## Ba2CoNbO6 (I4/mmm), at T = 300 K
r²SCAN+U results
median free path of the heat carriers: 7.7 nm
v_median of heat-carrying phonons: 3.2 km/s
median lifetime of heat-carrying phonons: 4.2 ps

## MnCrVSe4 (Cm), at 300 K
DFT-r2SCAN results
median free path of the heat carriers: 20 nm
v_median of heat-carrying phonons: 2.2 km/s
median lifetime of heat-carrying phonons: 8.6 ps

## LaGaOSe2 (Pca21), at T = 300 K
DFT-r2SCAN results
median free path of the heat carriers: 32 nm
v_median of heat-carrying phonons: 2.0 km/s
median lifetime of heat-carrying phonons: 18 ps

## La2Ta3O8S2 (Pnnm), at T = 600 K
DFT-r2SCAN results
median free path of the heat carriers: 22 nm
v_median of heat-carrying phonons: 2.6 km/s
median lifetime of heat-carrying phonons: 7.5 ps

## SrMg2WN4 (Pmn21), at T = 300 K
DFT-r2SCAN results
median free path of the heat carriers: 110 nm
v_median of heat-carrying phonons: 3.1 km/s
median lifetime of heat-carrying phonons: 27 ps

## NiCr2O4 (Ima2), at T = 600 K
r²SCAN+U results
median free path of the heat carriers: 17 nm
v_median of heat-carrying phonons: 3.6 km/s
median lifetime of heat-carrying phonons: 4.3 ps

## SrPdVO5 (P-1), at T = 300 K
DFT-r2SCAN results
median free path of the heat carriers: 24 nm
v_median of heat-carrying phonons: 2.8 km/s
median lifetime of heat-carrying phonons: 7.7 ps

## MnPdO4 (C2/m), at T = 300 K
r²SCAN+U+rVV10 results
median free path of the heat carriers: 120 nm
v_median of heat-carrying phonons: 4.4 km/s
median lifetime of heat-carrying phonons: 23 ps

## half-Heusler YPdSb, at T = 600 K
DFT-r2SCAN results
median free path of the heat carriers: 14 nm
v_median of heat-carrying phonons: 2.3 km/s
median lifetime of heat-carrying phonons: 5.3 ps

## Tb2OSeF2 (P63/m), at T = 600 K
DFT-r2SCAN results
median free path of the heat carriers: 11 nm
v_median of heat-carrying phonons: 2.2 km/s
median lifetime of heat-carrying phonons: 5.3 ps

## wurtzite BeTe (P63mc), at 600 K
DFT-r2SCAN results
median free path of the heat carriers: 68 nm
v_median of heat-carrying phonons: 2.2 km/s
median lifetime of heat-carrying phonons: 33 ps

## LaCu2O4 (C2/c), at T = 300 K
DFT-r2SCAN results
median free path of the heat carriers: 72 nm
v_median of heat-carrying phonons: 2.9 km/s
median lifetime of heat-carrying phonons: 22 ps

## RbPdF3 (Pm-3m), at T = 300 K
DFT-r2SCAN results
median free path of the heat carriers: 2.9 nm
v_median of heat-carrying phonons: 2.1 km/s
median lifetime of heat-carrying phonons: 1.5 ps

## MnHf(AsO4)2 (I-4m2), at 600 K
r²SCAN+U results
median free path of the heat carriers: 12 nm
v_median of heat-carrying phonons: 3.1 km/s
median lifetime of heat-carrying phonons: 3.9 ps

## Ga2GeO4F2 (Pnma), at T = 600 K
DFT-r2SCAN results
median free path of the heat carriers: 45 nm
v_median of heat-carrying phonons: 3.5 km/s
median lifetime of heat-carrying phonons: 9.7 ps

## Cr2Al (I4/mmm), at T = 600 K
DFT-r2SCAN results
median free path of the heat carriers: 26 nm
v_median of heat-carrying phonons: 3.6 km/s
median lifetime of heat-carrying phonons: 8.0 ps

## sarcopside Fe3(PO4)2, at T = 300 K
r²SCAN+U results
median free path of the heat carriers: 34 nm
v_median of heat-carrying phonons: 3.0 km/s
median lifetime of heat-carrying phonons: 8.6 ps

## Sr2FeO3 (Immm), at T = 300 K
r²SCAN+U results
median free path of the heat carriers: 24 nm
v_median of heat-carrying phonons: 3.2 km/s
median lifetime of heat-carrying phonons: 6.7 ps

## CuSeO3 (P21/c), at 600 K
r²SCAN+rVV10 results
median free path of the heat carriers: 15 nm
v_median of heat-carrying phonons: 2.1 km/s
median lifetime of heat-carrying phonons: 5.0 ps

## SrSnIrO6 (P-31c), at T = 600 K
DFT-r2SCAN results
median free path of the heat carriers: 14 nm
v_median of heat-carrying phonons: 2.4 km/s
median lifetime of heat-carrying phonons: 5.7 ps

## HoCrTeO6 (P-31c), at T = 600 K
r²SCAN+U results
median free path of the heat carriers: 24 nm
v_median of heat-carrying phonons: 2.9 km/s
median lifetime of heat-carrying phonons: 7.9 ps

## Na4Ga3Si3O12Br sodalite, at T = 300 K
DFT-r2SCAN results
median free path of the heat carriers: 80 nm
v_median of heat-carrying phonons: 2.5 km/s
median lifetime of heat-carrying phonons: 19 ps

## Ba2AuAs (Fm-3m), at 300 K
r²SCAN+rVV10 results
median free path of the heat carriers: 4.3 nm
v_median of heat-carrying phonons: 1.4 km/s
median lifetime of heat-carrying phonons: 4.0 ps

## NbS2F2 (P-1), at 300 K
r²SCAN+rVV10 results
median free path of the heat carriers: 75 nm
v_median of heat-carrying phonons: 3.6 km/s
median lifetime of heat-carrying phonons: 20 ps